Calculated properties

crystal & symmetry & theory & remark & result \\
\hline
Th4MoRuC4 & Cmmm & r2SCAN & - & unit-cell volume (Z = 2) 373.0 Å³ \\
cubic Al3Sn & Pm-3n & WC & - & cell volume (8 atoms) 157.8 Å³ \\
orthorhombic K2PdAs2 & Cmcm & PBE & - & unit cell volume 585.9 Å³; number of formula units Z 4 \\
famatinite-type Cu3SbSe4 & - & r2SCAN & - & cell volume (Z = 2) 362.7 Å³; volume per atom 22.67 Å³ \\
tetragonal LuSnO & P4/nmm & r2SCAN & - & unit cell volume (Z = 2) 115.0 Å³; volume per atom 19.17 Å³ \\
Ti2Ir2Co2CdGa & P-4m2 & r²SCAN+rVV10 & doubtful: the run may have ended in a false, metastable or unconverged electronic or spin state & unit cell volume 110.4 Å³; number of atoms in the cell 8; volume per atom 13.80 Å³ \\
cubic barium monotelluride & Pm-3m & r2SCAN & - & unit cell volume (Z = 1) 76.32 Å³; volume per atom 38.16 Å³ \\
tetragonal Ti2AlCu & P4mm & EAM (force field) & - & cell volume (4 atoms) 64.47 Å³ \\
Sr2As7I & P213 & r2SCAN & - & unit cell volume 1126 Å³; number of atoms in the cell 40 \\
rhombohedral TlBiO3 & R3c & r2SCAN & - & unit-cell volume (hexagonal axes) 467.1 Å³; number of atoms in the cell 30 \\
rock-salt stannous selenide & - & MS2 & - & volume of the unit cell 213.1 Å³; number of atoms in the cell 8 \\
LiBaLaWO6 & P21 & HSE06 & - & unit cell volume (Z = 2) 265.4 Å³ \\
hexagonal ZrAuIn & P-62m & r2SCAN & - & volume of the conventional unit cell 183.4 Å³; number of formula units Z 3 \\
monoclinic Cu3SbTeS3 & Cm & r2SCAN & - & cell volume V (Z = 2) 341.0 Å³ \\
HfZrGeTiO8 & I-4 & LDA & - & cell volume 240.1 Å³; number of atoms in the cell 24 \\
rhombohedral KRbMn2O3 & R-3m & PBEsol & not the ground state & volume of the unit cell (hexagonal axes) 490.8 Å³; number of formula units Z 3 \\